First-principles data

When CsRu(SO4)2 (R-3) is calculated with DFT-r2SCAN, the conduction-band effective mass is 40.00 mₑ.
We ran r2SCAN+rVV10 on C6H6NNaO3S (P2_1/c, no. 14) and found that its stiffness matrix element C46 is -1.2 GPa.
When CaCu2Al (P63/mmc) is calculated with DFT-r2SCAN, the bulk modulus B_0 is 61 GPa.
When TlNiRhCl6 (P312) is calculated with DFT-HSE06, the size of the largest magnetic moment inside any nickel atomic sphere is 1.69 μ_B.
When an Au atom occupying a Mg lattice site in MgZn3Si2O8 (Imm2, no. 44) (substituted fraction x = 1/4) is calculated with rev-vdW-DF2, the M_tot per cell is 0.999 μ_B and the largest atomic spin magnetic moment is 0.313 μ_B.
We ran r2SCAN+rVV10 with HSE06 band edges on 1L-ZrSe2 in contact with Au (100) (remark: this method failed a lab check: a barrier's change between two contacts, against spectra) and found that its electron barrier height is 0.284 eV and its hole barrier height is 0.759 eV.
When La2Mg2In3 (Cmcm, no. 63) is calculated with DFT-r2SCAN, the avg. Bader charge (La) is 1.36 e, the avg. Bader charge (Mg) is 1.35 e and the avg. Bader charge (In) is -1.81 e.
When NaO2 (Pnnm) is calculated with DFT-r2SCAN, the stiffness matrix element C44 is 2.9 GPa, the stiffness matrix element C55 is 21.4 GPa and the stiffness matrix element C66 is 20.0 GPa.
When a Te atom occupying a P lattice site in Ga3AlP2As2 (Cmm2, no. 35) (substituted fraction x = 1/8) is calculated with PBEsol+D3(BJ), the calculated largest gap near E_F is 1.222 eV and the calculated E_LUMO − E_HOMO is 0.000 eV.
When Ag2ZnGa2S5 (Cm, no. 8) ((001) biaxial strain, ε = -1%) is calculated with DFT-PBEsol (remark: doubtful), the hole effective mass m_h* harmonically averaged over directions is 0.715 mₑ.
We ran HSE06 with spin–orbit coupling on holes in ZnIn2Te4 (I-4) and found that its maximum power factor per unit relaxation time (PF/τ) at 300 K is 5.9 ×10¹⁰ W/(m K² s), its maximum power factor per unit relaxation time (PF/τ) at 600 K is 18 ×10¹⁰ W/(m K² s) and its maximum power factor per unit relaxation time (PF/τ) at 900 K is 33 ×10¹⁰ W/(m K² s).
We ran DFT-r2SCAN on Sr3Zn2Al (Pnma) and found that its E_hull is 46 meV/atom, its atomisation energy per atom is 2.16 eV per atom and its crystallographic density D_x is 3.56 g/cc.
We ran HSE06 with spin–orbit coupling on free carriers (electrons) in ordered In0.875Al0.125Sb (F-43m, no. 216) and found that its S at carrier concentration 1e+18 cm⁻³ and T = 600 K is -174 μV/K and its S at carrier concentration 1e+19 cm⁻³ and T = 600 K is -74 μV/K.
When Cs2Mg2S3 (C2/m, no. 12) is calculated with r2SCAN+rVV10, the formation energy from the elements is -1.6 eV per atom.
We ran DFT-r2SCAN on Ca5Y3S8 (R-3m, no. 166) and found that its R(450 nm) is 7 %, its R(550 nm) is 3 %, its R(633 nm) is 16 % and its R(650 nm) is 26 %.
We ran DFT-r2SCAN on VRh4Zn3 (R-3m, no. 166) and found that its bulk modulus B_0 is 212 GPa.